First-principles data

A Sr dopant on an Ag site in orthorhombic AgTlTe [Pnma] was studied in DD-RSH-CAM, where its transition level above valence band (+1/0) equals 1.07 eV and its transition level below conduction band (+1/0) equals 0.00 eV.

Within DD-RSH-CAM, a Nb-site vacancy in tetragonal NbCu2AgSe4 [P-42m] (remark: further charges may be stable) is found to have a transition level above valence band (-2/-3) of 2.22 eV and a transition level below conduction band (-2/-3) of 0.25 eV.

Within PBE0, Mg on Zn's site next to a vacancy of In in InGaZnO4 [P2/m] (an ordered alloy) (remark: the host may rearrange around Mg_Zn–v_In(0); Mg_Zn–v_In(-2) can rearrange into a lower defect; Mg_Zn–v_In can rearrange into a lower defect) is found to have a transition level above valence band (0/-2) of 1.62 eV.

A F dopant on a Se site in monoclinic CuLaSe2 [P21/c] (Wyck. 4e, frac. coords [0.09, 0.72, 0.5]) was studied in HSE06 hybrid DFT, where its transition level above valence band (+1/0) equals 1.71 eV and its transition level below conduction band (+1/0) equals 0.02 eV.

Within HSE06 hybrid DFT, N on O's site in GaAl3O6 [P-1] (site 2i at 0.26 0.51 0.0) is found to have a transition level above valence band (+1/0) of 1.38 eV, a transition level below conduction band (+1/0) of 4.42 eV, a transition level above valence band (0/-1) of 3.19 eV and a transition level below conduction band (0/-1) of 2.62 eV.

A F dopant on an O site in monoclinic Ta3LaO9 [C2/m] (4i position, fractional coordinates 0.32, 0, 0.0) was studied in HSE06 hybrid DFT, where its transition level above valence band (+1/0) equals 3.79 eV and its transition level below conduction band (+1/0) equals 0.00 eV.

S on P's site in BaPt2P3 [P21/c] (site 4e at 0.07 0.12 0.57) was studied in DD-RSH-CAM, where its transition level above valence band (+1/0) equals 0.48 eV and its transition level below conduction band (+1/0) equals 0.01 eV.

Within r2SCAN+rVV10 with HSE06 band edges, Sn on Pa's site in K3PaSn2S6 [C2/m] is found to have a transition level above valence band (0/-1) of 0.02 eV and a transition level below conduction band (0/-1) of 2.04 eV.

Within r2SCAN with HSE06 band edges, a Sn dopant on a Bi site in triclinic V4Bi6CaO20 [P-1] (2i position, fractional coordinates 0.2, 0.71, 0.67) is found to have a transition level above valence band (+1/-1) of 2.21 eV and a transition level below conduction band (+1/-1) of 1.77 eV.

Within HSE06 hybrid DFT, an O dopant on a Te site in wurtzite zinc telluride is found to have a transition level above valence band (0/-1) of 1.95 eV, a transition level below conduction band (0/-1) of 0.39 eV, a transition level above valence band (-1/-2) of 2.16 eV and a transition level below conduction band (-1/-2) of 0.19 eV.

Within PBE0, a complex of a N dopant on an O site and a N dopant on an O site in hafnon (hafnium silicate) (remark: the host may rearrange around N_O–N_O(+3)) is found to have a transition level above valence band (+3/+2) of 1.91 eV.

Within HSE06 hybrid DFT, a Mg dopant on an In site in cubic AlIn3P4 [P-43m] is found to have a transition level above valence band (0/-1) of 0.08 eV and a transition level below conduction band (0/-1) of 1.92 eV.

A H interstitial defect in monoclinic GaCuTeS [Cc] was studied in r2SCAN with HSE06 band edges (remark: further charges may be stable), where its transition level above valence band (+1/-1) equals 0.87 eV and its transition level below conduction band (+1/-1) equals 0.76 eV.

A Fe dopant on a Na site in tetragonal NaCsTe [P4/nmm] was studied in HSE06 hybrid DFT, where its transition level above valence band (+1/0) equals 2.10 eV and its transition level below conduction band (+1/0) equals 0.79 eV.

In vacancy in InGa3O6 [P-1] was studied in HSE06 hybrid DFT, where its transition level above valence band (-2/-3) equals 2.40 eV and its transition level below conduction band (-2/-3) equals 1.36 eV.

Al on Si's site in SiS2 [P21/c] was studied in HSE06 hybrid DFT (remark: further charges may be stable), where its transition level above valence band (0/-1) equals 0.70 eV and its transition level below conduction band (0/-1) equals 3.38 eV.

Within r2SCAN+rVV10 with HSE06 band edges, a Se-on-Cd antisite defect in tetragonal CdAg2SiSe4 [I-42m] (remark: further charges may be stable) is found to have a transition level above valence band (0/-1) of 0.90 eV, a transition level below conduction band (0/-1) of 0.50 eV, a transition level above valence band (-1/-2) of 1.19 eV and a transition level below conduction band (-1/-2) of 0.21 eV.

Within r2SCAN+rVV10 with HSE06 band edges, an O dopant on a Sb site in Na3As-type rubidium antimonide is found to have a transition level above valence band (+1/0) of 0.63 eV and a transition level below conduction band (+1/0) of 0.02 eV.

A Mn dopant on a Sc site in 3R-ScAgO2 was studied in r2SCAN with HSE06 band edges, where its transition level above valence band (+1/0) equals 1.75 eV, its transition level below conduction band (+1/0) equals 1.77 eV, its transition level above valence band (0/-1) equals 2.41 eV and its transition level below conduction band (0/-1) equals 1.10 eV.

Within HSE06 hybrid DFT, a Te-site vacancy in monoclinic sodium ditellurite [C2/c] (8f lattice site located at 0.06, 0.5, 0.18) is found to have a transition level above valence band (-2/-4) of 3.31 eV and a transition level below conduction band (-2/-4) of 0.78 eV.

Within HSE06 hybrid DFT, an Au dopant on a Si site in non-crystalline Si0.4N0.4O0.2 (averaged over sites) (remark: this method failed its lab check in oxides; a learned potential made the glass; the carrier often lies away from the defect) is found to have a transition level above valence band (0/-1) of 1.27 eV and a transition level below conduction band (0/-1) of 3.41 eV.

A Li dopant on a Mg site in orthorhombic Bi2MgBa2 [Cmc21] was studied in r2SCAN+rVV10 with HSE06 band edges, where its transition level above valence band (0/-1) equals 0.02 eV and its transition level below conduction band (0/-1) equals 0.93 eV.

A F dopant on a S site in 3R beta-copper(I) thiocyanate [R3m] was studied in HSE06 hybrid DFT (remark: further charges may be stable), where its transition level above valence band (0/-1) equals 0.77 eV and its transition level below conduction band (0/-1) equals 2.65 eV.

Within HSE06 hybrid DFT, an In dopant on a Cd site in rhombohedral U3CdNa4N8 [R-3m] (remark: further charges may be stable) is found to have a transition level above valence band (+1/0) of 1.29 eV and a transition level below conduction band (+1/0) of 0.99 eV.

Within r2SCAN with HSE06 band edges, a Zn-on-S antisite defect in orthorhombic ZnMgS2 [Pmc21] (Wyckoff position 2a (0, 0.17, 0.39)) (remark: further charges may be stable) is found to have a transition level above valence band (+2/+1) of 2.01 eV, a transition level below conduction band (+2/+1) of 1.88 eV, a transition level above valence band (+1/0) of 2.56 eV, a transition level below conduction band (+1/0) of 1.32 eV, a transition level above valence band (0/-1) of 3.36 eV and a transition level below conduction band (0/-1) of 0.53 eV.

Within r2SCAN with HSE06 band edges, N on Sb's site in half-Heusler YPdSb [F-43m] is found to have a transition level above valence band (0/-1) of 0.11 eV and a transition level below conduction band (0/-1) of 0.33 eV.

A complex of an Al dopant on a Zr site and a Ga dopant on a Hf site in HZO [Pc] (ordered mixed crystal) was studied in HSE06 hybrid DFT (remark: the host may rearrange around Al_Zr–Ga_Hf(0)), where its transition level above valence band (0/-2) equals 1.39 eV and its transition level below conduction band (0/-2) equals 4.19 eV.

A Mg dopant on a Cu site in monoclinic Cu3PSe3S [Cm] (Wyckoff position 2a (0, 0, 0)) was studied in r2SCAN with HSE06 band edges (remark: further charges may be stable), where its transition level above valence band (+1/0) equals 1.09 eV and its transition level below conduction band (+1/0) equals 0.03 eV.

Within r2SCAN with HSE06 band edges, a Mg dopant on a Ca site in B1 calcium oxide is found to have a transition level above valence band (+1/0) of 0.33 eV and a transition level below conduction band (+1/0) of 4.98 eV.

Within HSE06 hybrid DFT, a F-on-S antisite defect in alpha-yttrium fluorosulfide is found to have a transition level above valence band (+1/0) of 2.26 eV and a transition level below conduction band (+1/0) of 0.02 eV.

Within HSE06 hybrid DFT, an Al dopant on a Te site in beta-tellurium dioxide [Pbca] (remark: further charges may be stable) is found to have a transition level above valence band (0/-1) of 0.66 eV and a transition level below conduction band (0/-1) of 2.63 eV.

Within HSE06 hybrid DFT, an O dopant on an As site in rhombohedral Ag3K3As2 [R-3m] is found to have a transition level above valence band (+1/-1) of 1.47 eV and a transition level below conduction band (+1/-1) of 0.17 eV.